{"compound": "CuCd6", "space_group": "R-3, rhombohedral", "method": "HSE12s", "volume of the unit cell (hexagonal axes) [Å³]": 437.8, "number of atoms in the cell": 21, "volume per atom [Å³]": 20.85}
{"compound": "Al2Ba3Ge2", "space_group": "Immm, orthorhombic", "method": "LDA", "cell volume V (Z = 2) [Å³]": 415.7}
{"compound": "Na2MnI2Br2", "space_group": "Cmmm", "method": "r2SCAN+U+rVV10", "unit-cell volume [Å³]": 427.3, "number of formula units Z": 2}
{"compound": "Ag5LaBa2S6", "space_group": "C2/m, monoclinic", "method": "PBEsol", "volume of the conventional unit cell [Å³]": 640.6, "number of formula units Z": 2, "volume per atom [Å³]": 22.88}
{"compound": "WVSi4", "space_group": "C2/m, monoclinic", "method": "MACE-MPA-0 (machine-learned potential)", "cell volume V [Å³]": 158.1, "number of formula units Z": 2}
{"compound": "C4H10N2O2", "space_group": "Pnma, orthorhombic", "method": "r2SCAN+D4", "cell volume V [Å³]": 672.8, "number of atoms in the cell": 72}
{"compound": "GaNi", "space_group": "P6/mmm, hexagonal", "method": "r2SCAN", "volume of the conventional unit cell (Z = 3) [Å³]": 83.16}
{"compound": "Hf4C3N", "space_group": "Pm-3m, cubic", "method": "r2SCAN", "volume of the unit cell (8 atoms) [Å³]": 98.00, "volume per atom [Å³]": 12.25}
{"compound": "Cu27Ag13", "space_group": "P1", "method": "r2SCAN", "unit cell volume (40 atoms) [Å³]": 536.8, "volume per atom [Å³]": 13.42}
{"compound": "RuScLa2O6", "space_group": "P4/mmm, tetragonal", "method": "SevenNet-l3i5 (machine-learned potential)", "volume of the unit cell [Å³]": 131.1, "number of formula units Z": 1}
{"compound": "Ge2BiSbSe5", "space_group": "R3m, rhombohedral", "method": "r2SCAN+rVV10", "volume of the unit cell (hexagonal axes, Z = 3) [Å³]": 703.8, "volume per atom [Å³]": 26.07}
{"compound": "In2Ga2AsSb3", "space_group": "Cm, monoclinic", "method": "PBEsol", "unit cell volume [Å³]": 479.3, "number of formula units Z": 2, "volume per atom [Å³]": 29.96}